DFT results

HgIn4Te3 in P2/c was studied in r2SCAN+rVV10, where its shear modulus equals 12 GPa and its modulus of elasticity equals 34 GPa.
Sc5Si2Sb2 in Cmce was studied in r2SCAN+rVV10, where its shear modulus equals 48 GPa and its modulus of elasticity equals 121 GPa.
Within r2SCAN+U, CaNi3O6 in P63/m is found to have a shear modulus of 59 GPa and a modulus of elasticity of 152 GPa.
Within r2SCAN, lanthanum iridium germanide (La₄IrGe₂) in C2/m is found to have a shear modulus of 26.4 GPa, a modulus of elasticity of 68.9 GPa, a Poisson's ratio of 0.31, a theoretical density of 7.52 g/cm3, a bulk modulus (K) of 58.1 GPa and a universal anisotropic index of 0.36.
Within r2SCAN+rVV10, Tl₂(C₂H₂O₄)(C₂O₄) in P2₁/c is found to have a shear modulus of 13.2 GPa, a modulus of elasticity of 34.4 GPa, a Poisson's ratio of 0.30, a theoretical density of 4.96 g/cm3, a bulk modulus (K) of 27.7 GPa and a universal anisotropic index of 1.3.
Within r2SCAN+rVV10, hexagonal zinc telluride in P6₃mc is found to have a shear modulus of 25 GPa and a modulus of elasticity of 64 GPa. Experimentally, ZnTe (F-43m) has a shear modulus of 23.5 GPa and a Young's modulus of 60 GPa (polycrystal, 298 K).
Within r2SCAN+rVV10, RhPS in Pbca is found to have a shear modulus of 106 GPa and a modulus of elasticity of 264 GPa.
intermetallic YPtGa₄ in Cmcm was studied in r2SCAN, where its shear modulus equals 44.9 GPa, its modulus of elasticity equals 117 GPa, its Poisson's ratio equals 0.31, its theoretical density equals 8.60 g/cm3, its bulk modulus (K) equals 101 GPa and its universal anisotropic index equals 0.58.